crystal  system  method  remark  result
Pt(110) [Fm-3m]/AlInAs2(112) [P-4m2] [zincblende (110)] stack, lattice match 3  -  r2SCAN+rVV10 with HSE06 band edges  this method failed a lab check: a barrier's change between two metals on one substrate  φBn 0.624 eV; φBp 0.774 eV
monolayer WSi2N4/Sc(10-10)  -  r2SCAN+rVV10 with HSE06 band edges  this method failed a lab check: a barrier's change between two contacts, against spectra  φBn 0.059 eV; φBp 2.635 eV
monolayer MoTe2/ZrTe2  -  r2SCAN+rVV10 with HSE06 band edges  this method failed a lab check: a barrier's change between two contacts, against spectra  φBn 1.17 eV; φBp 0.210 eV
ZnO(0001) with a Sc5Sn3 overlayer  -  r2SCAN with HSE06 band edges  this method failed its lab check  φBn 0.02 eV; φBp 2.47 eV
YRh2(100) [Fd-3m]/CaSnO3(100) [Pnma] stack  -  r2SCAN+rVV10 with HSE06 band edges  this method failed a lab check: a barrier's change between two metals on one substrate  φBn 0.760 eV; φBp 3.45 eV
PdGe(011) [Pnma]/RbDyO2(0001) [R-3m] stack  -  r2SCAN+rVV10 with HSE06 band edges  this method failed a lab check: a barrier's change between two metals on one substrate; 4f levels left out  φBn 4.31 eV; φBp 0.72 eV
LaGa2(0001) [P6/mmm]/AlP(110) [F-43m] stack  -  r2SCAN+rVV10 with HSE06 band edges  this method failed a lab check: a barrier's change between two metals on one substrate  φBn 1.12 eV; φBp 1.14 eV
Be4B on Si(001)  -  r2SCAN with HSE06 band edges  this method failed its lab check  φBn 0.57 eV; φBp 0.55 eV
Rh2P(110) [Fm-3m]/InGaSb2(100) [P-4m2] [zincblende (110)] stack  -  r2SCAN+rVV10 with HSE06 band edges  this method failed a lab check: a barrier's change between two metals on one substrate  φBn 0.03 eV; φBp 0.09 eV
RuO2(101) [P42/mnm]/CuBS2(110) [I-42d] stack  -  r2SCAN+rVV10 with HSE06 band edges  this method failed a lab check: a barrier's change between two metals on one substrate  φBn 1.94 eV; φBp 0.80 eV
P6/mmm MgB2(0001) on Pca21 ZrO2(100)  -  r2SCAN+rVV10 with HSE06 band edges  this method failed a lab check: a barrier's change between two metals on one substrate  φBn 1.59 eV; φBp 3.92 eV
Al(100) [Fm-3m]/Ba2CaWO6(110) [I4/m] stack  -  r2SCAN+rVV10 with HSE06 band edges  this method failed a lab check: a barrier's change between two metals on one substrate  φBn 0.602 eV; φBp 3.64 eV
Al(110) [Fm-3m]/BiFeO3(11-20) [R3c] stack  -  r2SCAN+rVV10 with HSE06 band edges  this method failed a lab check: a barrier's change between two metals on one substrate  φBn 0.741 eV; φBp 2.64 eV
interface between CuAu(101) and LiF(001)  -  r2SCAN+rVV10 with HSE06 band edges  -  φBn 6.84 eV
Pm-3m Fe4N(110) on P-43m Cu3VS4(110)  -  r2SCAN+rVV10 with HSE06 band edges  this method failed a lab check: a barrier's change between two metals on one substrate  φBn 0.51 eV; φBp 1.49 eV
GaAs(001) with a Zr3Cu4Si2 overlayer  -  r2SCAN with HSE06 band edges  this method failed its lab check  φBn 0.54 eV; φBp 0.68 eV
V(100) [Im-3m]/RuSi(100) [P213] stack  -  r2SCAN+rVV10 with HSE06 band edges  this method failed a lab check: a barrier's change between two metals on one substrate  φBn 0.427 eV; φBp 0.269 eV
interface between Co(0001) and LaAlO3(10−10)  -  r2SCAN+rVV10 with HSE06 band edges  -  φBn 2.01 eV
AlN(10-10) with a NiGa overlayer  -  r2SCAN with HSE06 band edges  this method failed its lab check  φBn 2.96 eV; φBp 2.65 eV
SiGe(110) with a Rh2Si overlayer  -  r2SCAN with HSE06 band edges  -  φBn 0.54 eV; φBp 0.50 eV
Pt-for-Ni substitution at the NiGe/Ge interface, NiGe(010) ∥ Ge(001)  at a coverage of 1.55 × 10¹⁴ atoms cm⁻²  HSE06  an idealized interface; the same calculation in r2SCAN failed its lab check  electron Schottky barrier height 0.61 eV; p-type SBH 0.14 eV
diamond(001) with a PtCoO2 overlayer  -  r2SCAN with HSE06 band edges  this method failed its lab check  φBn 3.20 eV; φBp 2.09 eV
H-terminated diamond(001) with a ZrZn overlayer  -  r2SCAN with HSE06 band edges  this method failed its lab check  φBn 4.89 eV; φBp 0.41 eV
CuAl2(110) [I4/mcm]/RuSe2(100) [Pa-3] stack  -  r2SCAN+rVV10 with HSE06 band edges  this method failed a lab check: a barrier's change between two metals on one substrate  φBn -0.13 eV; φBp 1.35 eV
Cmcm CaAg(001) on P213 RuSi(110)  -  r2SCAN+rVV10 with HSE06 band edges  this method failed a lab check: a barrier's change between two metals on one substrate  φBn 0.46 eV; φBp 0.24 eV
CdSe(0001) with a Ba overlayer  -  r2SCAN with HSE06 band edges  this method failed a lab check: a barrier's change between two contacts on one III–V crystal; this method failed a lab check: a barrier's change between two nitrides or other such compounds on Si or Ge  φBn -0.444 eV; φBp 1.86 eV
CoPt(001) [P4/mmm]/SrCO3(100) [Pnma] stack  -  r2SCAN+rVV10 with HSE06 band edges  this method failed a lab check: a barrier's change between two metals on one substrate  φBn 2.26 eV; φBp 4.15 eV
interface between Ag(001) and InTaO4(010)  -  r2SCAN+rVV10 with HSE06 band edges  -  φBn 2.09 eV
Ga(001) [Cmce]/GaSe(0001) [P-6m2] stack  -  r2SCAN+rVV10 with HSE06 band edges  this method failed a lab check: a barrier's change between two metals on one substrate  φBn 0.51 eV; φBp 1.27 eV
Fm-3m Ag(111) on F-43m InAs(111)A  -  r2SCAN+rVV10 with HSE06 band edges  this method failed a lab check: a barrier's change between two metals on one substrate  φBn -0.27 eV; φBp 0.56 eV
Zn(0001) [P63/mmc]/Li2Te(111) [Fm-3m] stack  -  r2SCAN+rVV10 with HSE06 band edges  this method failed a lab check: a barrier's change between two metals on one substrate  φBn 1.44 eV; φBp 1.48 eV
Ni(111) on Y2O3(110) (bixbyite structure)  -  r2SCAN+rVV10 with HSE06 band edges  -  φBn 2.43 eV